Calculated properties

crystal, space group, functional, result
orthorhombic Mg11Zn24GeO36, Fmm2, r2SCANh, volume of the conventional unit cell 3407 Å³; number of formula units Z 4
orthorhombic BaSrSnGe, Amm2, DFT-PBEsol, cell volume 263.8 Å³; number of formula units Z 2; volume per atom 32.98 Å³
orthorhombic Ba2OI2, Ibam, DFT (r2SCAN), conventional cell volume (Z = 4) 730.1 Å³
orthorhombic MgCrVS4, Imma, DFT (r2SCAN), cell volume 533.4 Å³; number of atoms in the cell 28
monoclinic NiAlCl6, C2/m, rev-vdW-DF2, volume of the conventional unit cell (32 atoms) 682.7 Å³; volume per atom 21.33 Å³
cubic Sr2MgH6, Fm-3m, r2SCANh, unit cell volume 451.4 Å³; number of formula units Z 4; volume per atom 12.54 Å³
orthorhombic LiC, Immm, DFT-PBEsol, unit cell volume 91.06 Å³; number of atoms in the cell 8
luzonite-type In0.25Ga0.75As, -, DFT-PBE, volume of the conventional unit cell (8 atoms) 201.5 Å³; volume per atom 25.19 Å³
triclinic KAgZnSeS, P-1, optB88-vdW, unit cell volume 257.7 Å³; number of formula units Z 2; volume per atom 25.77 Å³
tetragonal MgAlGe, P4/nmm, DFT (r2SCAN), volume of the unit cell (6 atoms) 111.6 Å³
AlB2-type TiB2, P6/mmm, SCAN, conventional cell volume 25.50 Å³; number of formula units Z 1; volume per atom 8.500 Å³
monoclinic AgInSe2O8, C2/m, GAM, volume of the unit cell 378.6 Å³; number of atoms in the cell 24
orthorhombic HfTiSi2, Pmc21, MACE-MPA-0 (machine-learned potential), unit-cell volume 128.0 Å³; number of formula units Z 2
orthorhombic K2Pd3Te4, Fmmm, DFT-PBEsol, unit cell volume 1040 Å³; number of formula units Z 4; volume per atom 28.88 Å³
Sr2NI, R-3m, SevenNet-0 (machine-learned potential), cell volume (hexagonal axes) 330.7 Å³; number of formula units Z 3
tarapacaite (potassium chromate), -, AM05, unit-cell volume (28 atoms) 483.3 Å³
β-tungsten monoboride, -, RPBE, unit cell volume (8 atoms) 85.08 Å³; volume per atom 10.64 Å³
MAX-phase Ti2AlN, -, SevenNet-0 (machine-learned potential), cell volume (Z = 2) 106.4 Å³
hexagonal LiBaSb, P63/mmc, DFT (r2SCAN), cell volume V 192.8 Å³; number of atoms in the cell 6; volume per atom 32.13 Å³
La2EuO3I3, Pmmn, DFT (r2SCAN), cell volume (18 atoms) 488.3 Å³
Rb2LaBiSe4, P2/m, PET-MAD-S 1.6 (machine-learned potential), cell volume 266.0 Å³; number of atoms in the cell 8
hexagonal WTiSi2, P-6m2, SCAN, volume of the conventional unit cell 58.68 Å³; number of atoms in the cell 4
Ca2Ru, Fm-3m, mBEEF, volume of the unit cell (12 atoms) 336.5 Å³
rhombohedral Ca2AsH, R-3m, DFT (r2SCAN), unit-cell volume (hexagonal axes) 275.4 Å³; number of atoms in the cell 12